Calculated properties

| Compound | Space group | Method | Result |
|---|---|---|---|
| NaLaOsH6 | F-43m, no. 216 | r2SCAN | unit cell volume 393.4 Å³; number of formula units Z 4; volume per atom 10.93 Å³ |
| cubic AlP | - | GFN1-xTB (tight binding) | unit cell volume 172.2 Å³; number of atoms in the cell 8 |
| Cs4Au2Cu2TeSe2S | P1, no. 1 | vdW-DF-cx | unit cell volume 448.5 Å³; number of atoms in the cell 12 |
| L12 Pd3Fe | Pm-3m | MEAM (force field) | unit cell volume (Z = 1) 56.92 Å³ |
| MgBeZn2Se4 | I-42m | PBEsol | unit cell volume (Z = 2) 347.6 Å³ |
| ZrSe | P6_3/mmc, no. 194 | r2SCAN | unit cell volume 79.91 Å³; number of atoms in the cell 4 |
| TiMoSi2 | Pmc21 | r2SCAN | unit cell volume 912.6 Å³; number of atoms in the cell 64 |
| Ba2ZrTiO6 | Amm2, no. 38 | r2SCANh | unit cell volume (20 atoms) 279.8 Å³ |
| Cs2ScAgH6 | Fm-3m, no. 225 | PBEsol | unit cell volume (40 atoms) 617.8 Å³ |
| IrRu3Ge4 | R3, no. 146 | PET-OMat-S (machine-learned potential) | unit cell volume (hexagonal axes, 24 atoms) 355.4 Å³ |
| YTi2Fe3 | P4/mmm | PET-OMat-S (machine-learned potential) | unit cell volume (Z = 1) 87.20 Å³; volume per atom 14.53 Å³ |
| Li2TlSb | Fm-3m, no. 225 | LDA | unit cell volume (Z = 4) 320.0 Å³ |
| Cs2H2FCl3 | Fmm2 | LDA | unit cell volume 800.5 Å³; number of formula units Z 4 |
| V5Mn2B7 | Cmmm | PBE | unit cell volume (28 atoms) 278.3 Å³ |
| Pa3Ge | Pm-3m, no. 221 | r2SCAN | unit cell volume 89.64 Å³; number of atoms in the cell 4 |
| ZrHfN2 | P4/mmm | PBE | unit cell volume 47.56 Å³; number of formula units Z 1 |
| NaCe(SO4)2·H2O | P32 | r2SCAN+U | unit cell volume 547.6 Å³; number of atoms in the cell 45 |
| CaIn2PbI3Br3 | P1, no. 1 | r2SCAN | unit cell volume 408.1 Å³; number of formula units Z 1; volume per atom 40.81 Å³ |
| ScZr4S8 | R-3m, no. 166 | r2SCAN | unit cell volume (hexagonal axes) 831.5 Å³; number of atoms in the cell 39 |
| Pb5SnSe6 | P4/mmm, no. 123 | HISS | unit cell volume 345.4 Å³; number of formula units Z 1; volume per atom 28.78 Å³ |
| TiFe3N | Pm-3m, no. 221 | MACE-MPA-0 (machine-learned potential) | unit cell volume (Z = 1) 53.74 Å³ |
| CaAgVO4 | Cmcm, no. 63 | r2SCAN | unit cell volume (28 atoms) 390.0 Å³ |
| SiGeO4 | Pmn2_1, no. 31 | PBE | unit cell volume 106.6 Å³; number of formula units Z 2 |
| NaBi(CO3)2 | P-42m, no. 111 | r2SCAN | unit cell volume (Z = 2) 346.6 Å³; volume per atom 17.33 Å³ |